Calculated properties

## rhombohedral SrCeO3 (R3c, rhombohedral)
r2SCAN results
volume of the conventional unit cell (hexagonal axes): 488.1 Å³
number of formula units Z: 6

## monoclinic GeSiO4 (P21, monoclinic)
MACE-MPA-0+D3(BJ) (machine-learned potential) results
volume of the conventional unit cell: 186.0 Å³
number of formula units Z: 2